{"compound": "LaMg2InSi", "space_group": "I4mm, tetragonal", "method": "r2SCAN", "energy above hull [meV/atom]": 43, "cohesive energy [eV/atom]": 3.33, "states at Fermi level [per eV per atom]": 0.45, "unenhanced Sommerfeld coefficient [mJ/(mol K²)]": 5.35, "density [g/cm³]": 4.57}
{"compound": "Co5Rh2", "space_group": "C2/c, monoclinic", "method": "r2SCAN", "energy above hull [meV/atom]": 35, "cohesive energy [eV/atom]": 4.91, "states at Fermi level [per eV per atom]": 0.81, "unenhanced Sommerfeld coefficient [mJ/(mol K²)]": 13.30, "density [g/cm³]": 10.06}
{"compound": "Hf3Zr2Rh2", "space_group": "C2/m", "method": "r2SCAN", "energy above hull [meV/atom]": 43, "cohesive energy [eV/atom]": 6.42, "states at Fermi level [per eV per atom]": 0.96, "unenhanced Sommerfeld coefficient [mJ/(mol K²)]": 15.82, "density [g/cm³]": 10.76, "formation energy with spin-orbit coupling [eV/atom]": -0.515}
{"compound": "PtCu4Au3", "space_group": "I4/mmm, tetragonal", "method": "r2SCAN", "energy above hull [meV/atom]": 0.0, "cohesive energy [eV/atom]": 4.04, "states at Fermi level [per eV per atom]": 0.26, "unenhanced Sommerfeld coefficient [mJ/(mol K²)]": 4.88, "density [g/cm³]": 15.19, "formation energy with spin-orbit coupling [eV/atom]": -0.105}
{"compound": "Sc2Zn2Ga", "space_group": "C2/m, monoclinic", "method": "r2SCAN", "energy above hull [meV/atom]": 76, "cohesive energy [eV/atom]": 3.22, "states at Fermi level [per eV per atom]": 0.75, "unenhanced Sommerfeld coefficient [mJ/(mol K²)]": 8.85, "density [g/cm³]": 5.27}
{"compound": "Sb", "space_group": "Im-3m, cubic", "method": "r2SCAN+rVV10", "energy above hull [meV/atom]": 319, "cohesive energy [eV/atom]": 2.48, "states at Fermi level [per eV per atom]": 0.59, "unenhanced Sommerfeld coefficient [mJ/(mol K²)]": 1.39, "density [g/cm³]": 7.63, "formation energy with spin-orbit coupling [eV/atom]": 0.319, "experimental value": "Sb (R-3m): cohesive energy 262 kJ/mol (heat of atomization), Sommerfeld coefficient 0.11 mJ/(mol K²) (low-temperature heat capacity); Sb (amorphous, IV explosive): formation enthalpy 2.54 kcal/mol (298 K); Sb (rhombohedral, R-3m): density 6.7 g/cm³ (293 K)"}
{"compound": "Sc2ZrFe4Si4", "space_group": "Immm, orthorhombic", "method": "r2SCAN", "energy above hull [meV/atom]": 37, "cohesive energy [eV/atom]": 5.22, "states at Fermi level [per eV per atom]": 0.49, "unenhanced Sommerfeld coefficient [mJ/(mol K²)]": 12.6, "density [g/cm³]": 5.28}
{"compound": "ErPtZn", "space_group": "Pnma, orthorhombic", "method": "r2SCAN", "remark": "4f levels left out", "energy above hull [meV/atom]": 0.0, "states at Fermi level [per eV per atom]": 0.43, "unenhanced Sommerfeld coefficient [mJ/(mol K²)]": 3.00, "density [g/cm³]": 12.57, "formation energy with spin-orbit coupling [eV/atom]": -1.073}
{"compound": "PtZn2Ga", "space_group": "C2/m, monoclinic", "method": "r2SCAN", "energy above hull [meV/atom]": 67, "cohesive energy [eV/atom]": 3.27, "states at Fermi level [per eV per atom]": 0.23, "unenhanced Sommerfeld coefficient [mJ/(mol K²)]": 2.12, "density [g/cm³]": 10.59, "formation energy with spin-orbit coupling [eV/atom]": -0.389}
{"compound": "Cs3SrPu2Br9", "space_group": "P-3m1, trigonal", "method": "r2SCAN+rVV10", "energy above hull [meV/atom]": 48, "cohesive energy [eV/atom]": 3.67, "states at Fermi level [per eV per atom]": 0.04, "unenhanced Sommerfeld coefficient [mJ/(mol K²)]": 1.3, "density [g/cm³]": 4.61, "formation energy with spin-orbit coupling [eV/atom]": -1.953}
{"compound": "La3Ni2Al2", "space_group": "Pbcm", "method": "r2SCAN", "energy above hull [meV/atom]": 40, "cohesive energy [eV/atom]": 4.46, "states at Fermi level [per eV per atom]": 0.76, "unenhanced Sommerfeld coefficient [mJ/(mol K²)]": 12.53, "density [g/cm³]": 6.05}
{"compound": "VRu", "space_group": "Pmma, orthorhombic", "method": "r2SCAN", "energy above hull [meV/atom]": 6, "cohesive energy [eV/atom]": 5.81, "states at Fermi level [per eV per atom]": 0.44, "unenhanced Sommerfeld coefficient [mJ/(mol K²)]": 2.08, "density [g/cm³]": 9.40}
{"compound": "In4Sn2Bi5", "space_group": "C2/m, monoclinic", "method": "r2SCAN+rVV10", "energy above hull [meV/atom]": 101, "cohesive energy [eV/atom]": 2.68, "states at Fermi level [per eV per atom]": 0.40, "unenhanced Sommerfeld coefficient [mJ/(mol K²)]": 10.3, "density [g/cm³]": 8.49, "formation energy with spin-orbit coupling [eV/atom]": 0.076}
{"compound": "Ti2V5Mo2", "space_group": "C2/m", "method": "r2SCAN", "energy above hull [meV/atom]": 39, "cohesive energy [eV/atom]": 4.92, "states at Fermi level [per eV per atom]": 1.04, "unenhanced Sommerfeld coefficient [mJ/(mol K²)]": 22.05, "density [g/cm³]": 6.74}
{"compound": "YRhSn", "space_group": "Pnma", "method": "r2SCAN", "energy above hull [meV/atom]": 0.0, "cohesive energy [eV/atom]": 5.22, "states at Fermi level [per eV per atom]": 0.52, "unenhanced Sommerfeld coefficient [mJ/(mol K²)]": 3.63, "density [g/cm³]": 8.12, "formation energy with spin-orbit coupling [eV/atom]": -0.946}
{"compound": "VMoB2", "space_group": "Amm2, orthorhombic", "method": "r2SCAN", "energy above hull [meV/atom]": 0.0, "cohesive energy [eV/atom]": 6.41, "states at Fermi level [per eV per atom]": 0.44, "unenhanced Sommerfeld coefficient [mJ/(mol K²)]": 4.16, "density [g/cm³]": 7.25}
{"compound": "Ba3Pd2Sn7", "space_group": "Cmmm, orthorhombic", "method": "r2SCAN", "energy above hull [meV/atom]": 88, "cohesive energy [eV/atom]": 3.71, "states at Fermi level [per eV per atom]": 0.55, "unenhanced Sommerfeld coefficient [mJ/(mol K²)]": 15.5, "density [g/cm³]": 6.97, "formation energy with spin-orbit coupling [eV/atom]": -0.616}
{"compound": "ZnSc6S5", "space_group": "C2/m, monoclinic", "method": "r2SCAN", "energy above hull [meV/atom]": 31, "cohesive energy [eV/atom]": 5.17, "states at Fermi level [per eV per atom]": 0.35, "unenhanced Sommerfeld coefficient [mJ/(mol K²)]": 9.8, "density [g/cm³]": 3.79}
{"compound": "In6Ga7", "space_group": "R-3m", "method": "r2SCAN", "energy above hull [meV/atom]": 96, "cohesive energy [eV/atom]": 2.54, "states at Fermi level [per eV per atom]": 0.41, "unenhanced Sommerfeld coefficient [mJ/(mol K²)]": 12.5, "density [g/cm³]": 6.84}
{"compound": "Ba2CuSi3", "space_group": "Fddd, orthorhombic", "method": "r2SCAN", "energy above hull [meV/atom]": 0.0, "cohesive energy [eV/atom]": 4.16, "states at Fermi level [per eV per atom]": 0.14, "unenhanced Sommerfeld coefficient [mJ/(mol K²)]": 1.98, "density [g/cm³]": 4.63}
{"compound": "Sr3Au4Si2", "space_group": "C2/m", "method": "r2SCAN", "energy above hull [meV/atom]": 17, "cohesive energy [eV/atom]": 3.89, "states at Fermi level [per eV per atom]": 0.42, "unenhanced Sommerfeld coefficient [mJ/(mol K²)]": 8.91, "density [g/cm³]": 8.17, "formation energy with spin-orbit coupling [eV/atom]": -0.747}
{"compound": "Sr2Pd3Cu", "space_group": "P63/mmc", "method": "r2SCAN", "energy above hull [meV/atom]": 24, "cohesive energy [eV/atom]": 3.81, "states at Fermi level [per eV per atom]": 0.36, "unenhanced Sommerfeld coefficient [mJ/(mol K²)]": 5.04, "density [g/cm³]": 7.74}
{"compound": "Sr2Ca3Bi2Cu4O12", "space_group": "I4/mmm", "method": "r2SCAN", "energy above hull [meV/atom]": 71, "cohesive energy [eV/atom]": 4.67, "states at Fermi level [per eV per atom]": 0.11, "unenhanced Sommerfeld coefficient [mJ/(mol K²)]": 5.8, "density [g/cm³]": 6.20, "formation energy with spin-orbit coupling [eV/atom]": -1.854}
{"compound": "Zr4Al", "space_group": "I4/m", "method": "r2SCAN", "energy above hull [meV/atom]": 73, "cohesive energy [eV/atom]": 5.44, "states at Fermi level [per eV per atom]": 1.19, "unenhanced Sommerfeld coefficient [mJ/(mol K²)]": 14.05, "density [g/cm³]": 6.00}
{"compound": "Mn2Ni5Al", "space_group": "Fmmm, orthorhombic", "method": "r2SCAN", "energy above hull [meV/atom]": 50, "cohesive energy [eV/atom]": 4.47, "states at Fermi level [per eV per atom]": 0.72, "unenhanced Sommerfeld coefficient [mJ/(mol K²)]": 13.60, "density [g/cm³]": 7.79}
{"compound": "Ta14Ni", "space_group": "P42/mnm", "method": "r2SCAN", "energy above hull [meV/atom]": 40, "cohesive energy [eV/atom]": 7.75, "states at Fermi level [per eV per atom]": 0.83, "unenhanced Sommerfeld coefficient [mJ/(mol K²)]": 29.4, "density [g/cm³]": 16.07, "formation energy with spin-orbit coupling [eV/atom]": -0.022}
{"compound": "TiW2AlC2", "space_group": "P63/mmc", "method": "r2SCAN", "energy above hull [meV/atom]": 22, "cohesive energy [eV/atom]": 7.01, "states at Fermi level [per eV per atom]": 0.45, "unenhanced Sommerfeld coefficient [mJ/(mol K²)]": 6.42, "density [g/cm³]": 10.7, "formation energy with spin-orbit coupling [eV/atom]": -0.418}
{"compound": "La10Ge4N3", "space_group": "I4/mmm", "method": "r2SCAN", "energy above hull [meV/atom]": 43, "cohesive energy [eV/atom]": 5.11, "states at Fermi level [per eV per atom]": 0.60, "unenhanced Sommerfeld coefficient [mJ/(mol K²)]": 24.0, "density [g/cm³]": 6.40}
{"compound": "CsCl-type LiPd", "space_group": "Pm-3m", "method": "r2SCAN", "energy above hull [meV/atom]": 23, "cohesive energy [eV/atom]": 3.23, "states at Fermi level [per eV per atom]": 0.28, "unenhanced Sommerfeld coefficient [mJ/(mol K²)]": 1.34, "density [g/cm³]": 7.26}
{"compound": "Pd13Si2", "space_group": "P-1, triclinic", "method": "r2SCAN", "energy above hull [meV/atom]": 33, "cohesive energy [eV/atom]": 4.47, "states at Fermi level [per eV per atom]": 0.53, "unenhanced Sommerfeld coefficient [mJ/(mol K²)]": 18.9, "density [g/cm³]": 10.84}
{"compound": "Cu2TiGa", "space_group": "Fm-3m", "method": "r2SCAN", "energy above hull [meV/atom]": 19, "cohesive energy [eV/atom]": 4.09, "states at Fermi level [per eV per atom]": 0.39, "unenhanced Sommerfeld coefficient [mJ/(mol K²)]": 3.68, "density [g/cm³]": 7.67}
{"compound": "Li4Pt2PbSn", "space_group": "P-4m2, tetragonal", "method": "r2SCAN", "energy above hull [meV/atom]": 0.0, "cohesive energy [eV/atom]": 3.58, "states at Fermi level [per eV per atom]": 0.33, "unenhanced Sommerfeld coefficient [mJ/(mol K²)]": 6.16, "density [g/cm³]": 9.50, "formation energy with spin-orbit coupling [eV/atom]": -0.586}